Q: What does DFT-r2SCAN give for Pd4CuAl in C2/m?
A: The unit cell volume (12 atoms) is 168.2 Å³ and the volume per atom is 14.02 Å³.

Task: estimate the r2SCAN+rVV10 result for CsPbBiBr6 in P21/m.
Answer: conventional cell volume (18 atoms) 643.7 Å³ and volume per atom 35.76 Å³

Task: estimate the DFT-r2SCAN result for WC-type molybdenum mononitride.
Answer: unit cell volume (2 atoms) 20.14 Å³

Task: estimate the DFT-HSE06 result for Cs2WO2S2 in C2/c.
Answer: unit cell volume (28 atoms) 861.0 Å³ and volume per atom 30.75 Å³

Task: estimate the DFT-r2SCAN result for Si2Ge3C in Imm2.
Answer: conventional cell volume (12 atoms) 214.5 Å³

Task: estimate the DFT-r2SCAN result for CaLaInSn in Amm2.
Answer: unit cell volume (Z = 2) 254.2 Å³ and volume per atom 31.77 Å³

Task: estimate the DFT-PBEsol result for Pd6PbSb in Cm.
Answer: conventional cell volume 775.2 Å³ and number of atoms in the cell 48

Q: What does DFT-r2SCAN give for La4Zn in I4/mmm?
A: The conventional cell volume (10 atoms) is 329.4 Å³.

Task: estimate the DFT-PBE result for NaPb2O6I in Fm-3m.
Answer: conventional cell volume 566.6 Å³ and number of formula units Z 4

Q: What does DFT-r2SCAN give for SrIn2 in P63/mmc?
A: The unit-cell volume (6 atoms) is 178.7 Å³.

Q: What does DFT-HSE06 give for lithium hexafluoroplumbate in R3?
A: The cell volume V (hexagonal axes) is 344.0 Å³, the number of formula units Z is 3 and the volume per atom is 12.74 Å³.

Task: estimate the PET-MAD-S 1.6 (machine-learned potential) result for indium oxide in P-3m1.
Answer: unit cell volume (5 atoms) 61.89 Å³

Q: What does DFT-r2SCAN give for La5Pb4 in Pnma?
A: The unit cell volume is 1252 Å³ and the number of atoms in the cell is 36.

Q: What does PET-OMAD-S (machine-learned potential) give for Sc3Y2Al2N7 in R3m?
A: The conventional cell volume (hexagonal axes) is 470.6 Å³ and the number of atoms in the cell is 42.

Task: estimate the DFT-PBEsol result for Pd2CuSn in Fm-3m.
Answer: unit cell volume (16 atoms) 242.0 Å³

Task: estimate the DFT (LDA) result for SnB2Se4 in I422.
Answer: unit cell volume (14 atoms) 281.5 Å³

Task: estimate the DFT-PBEsol result for sodium tin trichloride in Pm.
Answer: cell volume V (5 atoms) 161.0 Å³ and volume per atom 32.21 Å³

Q: What does r2SCAN+rVV10 give for Sc3AlH in Pm-3m?
A: The volume of the unit cell is 86.60 Å³, the number of atoms in the cell is 5 and the volume per atom is 17.32 Å³.

Q: What does SCAN give for Mg3Cu2 in P-3m1?
A: The volume of the conventional unit cell (Z = 1) is 87.88 Å³ and the volume per atom is 17.58 Å³.

Task: estimate the DFT-PBEsol result for tungsten carbide in Cmcm.
Answer: unit cell volume (Z = 4) 87.81 Å³

Q: What does DFT-PBEsol give for Ba2AsTaO6 in P4/mmm?
A: The unit-cell volume (10 atoms) is 139.0 Å³.

Q: What does DFT (LDA) give for BaAg2 in P6/mmm?
A: The unit-cell volume (Z = 1) is 80.94 Å³.

Q: What does PET-MAD-S 1.6 (machine-learned potential) give for Nb2WTiO8 in Cmmm?
A: The unit cell volume is 271.6 Å³ and the number of formula units Z is 2.

Task: estimate the r2SCAN+rVV10 result for K3Ag3As2 in R-3m.
Answer: cell volume (hexagonal axes, Z = 3) 644.9 Å³ and volume per atom 26.87 Å³

Q: What does r2SCANh give for Rb16Li8Al8H47Cl in P1?
A: The cell volume is 1189 Å³, the number of formula units Z is 1 and the volume per atom is 14.86 Å³.

Task: estimate the DFT-r2SCAN result for IrSbP in P21/c.
Answer: unit cell volume (Z = 4) 223.9 Å³

Q: What does DFT-r2SCAN give for Ti3Po2O10 in C2/c?
A: The cell volume is 713.4 Å³ and the number of atoms in the cell is 60.

Q: What does OFR2 give for L21 Ni2MnGa?
A: The unit cell volume (Z = 4) is 187.8 Å³.

Q: What does MACE-MPA-0 (machine-learned potential) give for Hf2SnGeO8 in I-4m2?
A: The volume of the unit cell is 304.4 Å³ and the number of formula units Z is 2.

Q: What does r2SCAN+U give for FeGaSb2O8 in Pmmm?
A: The unit cell volume is 131.4 Å³ and the number of atoms in the cell is 12.

Q: What does r2SCAN+D3(BJ) give for NbMo2Se4Te2 in P-6m2?
A: The cell volume V is 207.2 Å³ and the number of formula units Z is 1.

Q: What does r2SCAN+rVV10 give for MgCd3Te4 in P-43m?
A: The unit cell volume is 274.2 Å³ and the number of formula units Z is 1.